Computed values

[r²SCAN] intermetallic PdAg2Au (space group P4/mmm, no. 123): interband imaginary permittivity ε″ at 3 eV = 11, interband imaginary permittivity ε″ at 5 eV = 4.4